{"compound": "MnSnO3(OH)", "space_group": "Pc, No. 7", "method": "r²SCAN+rVV10", "cell volume V [Å³]": 138.0, "number of formula units Z": 2}
{"compound": "ScZrRu2", "space_group": "Fm-3m", "method": "SevenNet-0 (machine-learned potential)", "unit cell volume (16 atoms) [Å³]": 274.3, "volume per atom [Å³]": 17.14}
{"compound": "cesium magnesium iodide (CsMgI3)", "space_group": "P6_3/mmc, No. 194", "method": "vdW-DF-cx", "unit cell volume (Z = 2) [Å³]": 400.6}
{"compound": "Mg2NiScPO3", "space_group": "P4/nmm", "method": "r²SCAN", "unit cell volume [Å³]": 212.2, "number of formula units Z": 2}
{"compound": "Ta2RhCu", "space_group": "P4mm, No. 99", "method": "r²SCAN", "conventional cell volume (4 atoms) [Å³]": 61.60}
{"compound": "orthorhombic CuS", "space_group": "Cmcm", "method": "r²SCAN", "unit cell volume (24 atoms) [Å³]": 402.0}
{"compound": "TaNbS5", "space_group": "I4mm, No. 107", "method": "MACE-MPA-0 (machine-learned potential)", "unit cell volume [Å³]": 490.8, "number of atoms in the cell": 14, "volume per atom [Å³]": 35.06}
{"compound": "Sr2CaAu", "space_group": "P4mm, No. 99", "method": "r²SCAN", "cell volume V (Z = 1) [Å³]": 149.3, "volume per atom [Å³]": 37.33}
{"compound": "Co2Pd5Ni5", "space_group": "C2/m, No. 12", "method": "GGA-PBEsol", "volume of the conventional unit cell (24 atoms) [Å³]": 294.9}
{"compound": "Pb2BeSSe2", "space_group": "Imm2, No. 44", "method": "GGA-PBEsol", "cell volume V [Å³]": 270.7, "number of formula units Z": 2, "volume per atom [Å³]": 22.56}
{"compound": "SnSi4CGe4", "space_group": "R3m", "method": "LAK", "unit cell volume (hexagonal axes, 30 atoms) [Å³]": 638.7}
{"compound": "Mn2FePdNi2", "space_group": "P4mm, No. 99", "method": "r²SCAN", "conventional cell volume [Å³]": 77.12, "number of formula units Z": 1, "volume per atom [Å³]": 12.85}
{"compound": "V2Ni13", "space_group": "P-1, No. 2", "method": "GGA-PBEsol", "unit cell volume [Å³]": 158.3, "number of formula units Z": 1}
{"compound": "cesium chromium trichloride (CsCrCl3)", "space_group": "Pm-3m, No. 221", "method": "GGA-PBE", "conventional cell volume (5 atoms) [Å³]": 131.0}
{"compound": "FeTiF8", "space_group": "C2/m, No. 12", "method": "r²SCAN+U", "cell volume V (Z = 2) [Å³]": 259.0}
{"compound": "LaAg2Si2", "space_group": "I4/mmm", "method": "r²SCAN", "unit cell volume [Å³]": 197.8, "number of formula units Z": 2, "volume per atom [Å³]": 19.78}
{"compound": "PrNiO3", "space_group": "R-3c, No. 167", "method": "GGA-PBEsol", "cell volume V (hexagonal axes) [Å³]": 319.0, "number of atoms in the cell": 30}
{"compound": "TiAlN2", "space_group": "P4/nmm, No. 129", "method": "TPSS", "unit cell volume [Å³]": 72.34, "number of atoms in the cell": 8, "volume per atom [Å³]": 9.042}
{"compound": "WPt5", "space_group": "P-62m, No. 189", "method": "r²SCAN-L", "volume of the conventional unit cell [Å³]": 93.69, "number of formula units Z": 1, "volume per atom [Å³]": 15.61}
{"compound": "K2Se5", "space_group": "C2/m", "method": "r²SCAN+D3(BJ)", "volume of the conventional unit cell (Z = 2) [Å³]": 390.2}
{"compound": "SrRu2GeP", "space_group": "I4mm, No. 107", "method": "SCAN", "unit cell volume [Å³]": 182.2, "number of formula units Z": 2}
{"compound": "Nb2Cu3Zn", "space_group": "P63/mmc", "method": "r²SCAN", "volume of the unit cell (Z = 2) [Å³]": 166.9}
{"compound": "Ta2InAl", "space_group": "I-4m2, No. 119", "method": "r²SCAN", "volume of the unit cell [Å³]": 144.6, "number of formula units Z": 2}
{"compound": "Ti3Nb2Mn6Sn", "space_group": "P-3m1, No. 164", "method": "r²SCAN", "unit cell volume [Å³]": 185.0, "number of formula units Z": 1, "volume per atom [Å³]": 15.42}
{"compound": "ordered SnSe1.75S0.25", "space_group": "R3m, No. 160", "method": "r²SCAN+rVV10", "volume of the unit cell (hexagonal axes) [Å³]": 949.6, "number of atoms in the cell": 36}
{"compound": "Cs4BiTaH12", "space_group": "P-3m1, No. 164", "method": "GGA-PBEsol", "unit cell volume (Z = 1) [Å³]": 326.7}
{"compound": "LaY2In", "space_group": "P4/mmm", "method": "DFT-LDA", "conventional cell volume [Å³]": 111.2, "number of atoms in the cell": 4}
{"compound": "NaLa2Se3", "space_group": "P-3m1, No. 164", "method": "GGA-PBEsol", "unit cell volume [Å³]": 164.6, "number of formula units Z": 1}
{"compound": "Pt3Pd5Si4", "space_group": "P3m1, No. 156", "method": "GGA-PBEsol", "cell volume [Å³]": 178.7, "number of atoms in the cell": 12, "volume per atom [Å³]": 14.89}
{"compound": "MgZn3S2Se2", "space_group": "Amm2", "method": "SevenNet-0 (machine-learned potential)", "unit-cell volume [Å³]": 362.1, "number of formula units Z": 2}
{"compound": "hexagonal barium bromide", "space_group": "P-62m, No. 189", "method": "r²SCAN+D3(BJ)", "unit cell volume [Å³]": 305.1, "number of formula units Z": 3}
{"compound": "La4Mg3MnNi16", "space_group": "P-43m, No. 215", "method": "r²SCAN", "cell volume [Å³]": 352.8, "number of formula units Z": 1}